Calculated properties

GGA-PBEsol run on ZrTiC (R3m, no. 160) finished: unit cell volume (hexagonal axes) = 132.7 Å³, number of atoms in the cell = 9
r²SCAN run on Ca2HIO6 (P1, no. 1) finished: unit cell volume = 138.4 Å³, number of formula units Z = 1
GGA-PBEsol run on RbLiMgCl4 (I4mm, no. 107) finished: unit cell volume = 373.5 Å³, number of formula units Z = 2
GGA-PBEsol run on 2H-AgCoO2 (P6_3/mmc, no. 194) finished: unit cell volume = 85.55 Å³, number of formula units Z = 2